Calculated properties

1. monoclinic K2AuAsS4 (P2_1/m): HSE06 calculated direct gap E_g^dir 1.78 eV, calculated E_g (with SOC) 1.73 eV, calculated direct gap E_g,dir with spin-orbit coupling included 1.73 eV
2. wurtzite GaN (P63mc), P on N's site next to a vacancy of Ga: HSE06 (remark: P_N–v_Ga(0) can rearrange into a lower defect; P_N–v_Ga can rearrange into a lower defect) pair binding energy ((P_N-Vac_Ga)× from P_N× + Vac_Ga×, energy released on pairing) 2.31 eV
3. monoclinic potassium thorium phosphate (C2/c): r2SCAN number of 3p electrons per potassium atom in filled states 6.0, DOS-weighted average of E − E_VBM over occupied K 3p states -10.87 eV, number of 6d electrons per thorium atom in filled states 1.3, DOS-weighted average of E − E_VBM over occupied Th 6d states -3.76 eV, number of 5f electrons per thorium atom in filled states 0.5, DOS-weighted average of E − E_VBM over occupied Th 5f states -2.42 eV
4. orthorhombic BaYAgSe3 (Cmcm): r2SCAN+rVV10 ⟨q_Bader⟩(Ag) 0.12 e, ⟨q_Bader⟩(Ba) 1.46 e, ⟨q_Bader⟩(Y) 1.96 e, ⟨q_Bader⟩(Se) -1.18 e
5. orthorhombic KCuZnF6 (Imma): r2SCAN (remark: has imaginary modes; without LO-TO splitting) maximum zone-center phonon frequency (no LO-TO splitting) 559 cm^-1
6. hexagonal GST-147 (P-3m1): r2SCAN+rVV10 rate of change of the top mode's frequency with pressure 2.3 cm-1/GPa, mode Grüneisen parameter γ of the highest optical phonon 0.40, lowest mode Grüneisen parameter γ_i, excluding modes below 50 cm-1 0.1, volumetric elastic modulus 31 GPa
7. tetragonal Mg5SeS4 (I4/mmm): r2SCAN modulus of rigidity (G) 54.7 GPa, elastic modulus (E) 132 GPa, Poisson's ratio σ 0.21, volumetric mass density 3.00 g/cm^3, bulk modulus 76.3 GPa, universal anisotropy 0.01
8. rhombohedral Ba3La4O9 (R32): PBEsol (remark: without LO-TO splitting) maximum zone-center phonon frequency (no LO-TO splitting) 588 cm^-1